DFT results

| Formula | Symmetry | Theory | Phonon free energy at 50 K [meV per atom] | Phonon free energy at 100 K [meV per atom] | Phonon free energy at 200 K [meV per atom] | Phonon free energy at 298 K [meV per atom] | Phonon free energy at 600 K [meV per atom] | Phonon free energy at 1000 K [meV per atom] |
|---|---|---|---|---|---|---|---|---|
| SrRh2Ge2 | I4/mmm | r2SCAN | 30 | 27 | 8 | -22 | -156 | -394 |
| Sc2Se2S | Immm | r2SCAN | 33 | 30 | 13 | -15 | -142 | -370 |
| LaAlTe3 | C2/m | r2SCAN+rVV10 | 23 | 16 | -11 | -49 | -210 | -484 |
| Zn2GeSiN4 | P21 | r2SCAN | 85 | 84 | 78 | 65 | -6 | -152 |
| CsPaF6 | R-3 | r2SCAN | 37 | 31 | 8 | -25 | -167 | -414 |
| CaScIrO6 | P-31c | r2SCAN | 65 | 64 | 54 | 38 | -50 | -221 |
| Cd2(SeO3)F2 | Pnma | r2SCAN | 53 | 49 | 35 | 11 | -99 | -302 |
| BaZnOSe | P3m1 | r2SCAN | 33 | 28 | 6 | -26 | -166 | -411 |
| FeTh2S5 | C2/c | r2SCAN | 34 | 30 | 12 | -17 | -147 | -379 |
| AgCdInS3 | Cm | r2SCAN+rVV10 | 31 | 24 | 1 | -33 | -180 | -434 |
| Zr6Co23 | Fm-3m | r2SCAN | 36 | 34 | 20 | -5 | -123 | -339 |
| WC-type NbN | - | r2SCAN | 75 | 74 | 69 | 58 | -11 | -158 |
| Al2VO5 | Cmcm | r2SCAN+U | 84 | 84 | 78 | 67 | 1 | -140 |
| Ruddlesden–Popper Sr3Ti2O7 | - | r2SCAN | 57 | 55 | 44 | 25 | -71 | -256 |
| AuIrS2 | R-3m | r2SCAN | 44 | 40 | 23 | -3 | -124 | -342 |
| Cs3CoCl5 | I4/mcm | r2SCAN+U+rVV10 | 20 | 11 | -20 | -62 | -235 | -525 |
| La6Cu6O17 | P312 | r2SCAN | 56 | 54 | 43 | 23 | -75 | -261 |
| Nb7Co6 μ phase | - | r2SCAN | 33 | 31 | 15 | -12 | -137 | -362 |
| MgNiF5 | P21/c | r2SCAN+U | 59 | 58 | 48 | 31 | -61 | -238 |
| Mg10Si3O14F4 | Pnnm | r2SCAN | 81 | 81 | 76 | 66 | -1 | -142 |
| Sr4OBr6 | P63mc | r2SCAN+rVV10 | 22 | 16 | -11 | -50 | -211 | -484 |
| HgZnSe2 | Pna21 | r2SCAN+rVV10 | 22 | 14 | -14 | -53 | -218 | -496 |
| Mg2InPN4 | Pmn21 | r2SCAN | 87 | 86 | 80 | 69 | 1 | -141 |
| HfVP | Pnma | r2SCAN | 46 | 44 | 32 | 11 | -95 | -293 |
| SrAl2Se4 | Cccm | r2SCAN+rVV10 | 34 | 29 | 9 | -21 | -157 | -395 |
| Co2(TeO3)F2 | Pnma | r2SCAN+U | 57 | 55 | 44 | 24 | -73 | -259 |
| ZnCo2F6 | P-31m | r2SCAN+U | 50 | 48 | 37 | 17 | -84 | -275 |
| CaNb3O6 | Immm | r2SCAN | 65 | 64 | 56 | 41 | -42 | -207 |
| SrCo3(P2O7)2 | P21/c | r2SCAN+U | 90 | 88 | 81 | 67 | -8 | -159 |
| Na2ZnO2 | P21/c | r2SCAN | 49 | 47 | 35 | 14 | -90 | -286 |
| inverse perovskite Sm3InN | - | r2SCAN | 28 | 23 | -1 | -35 | -183 | -438 |
| CuScTe2 | R3m | r2SCAN+rVV10 | 24 | 18 | -6 | -41 | -194 | -456 |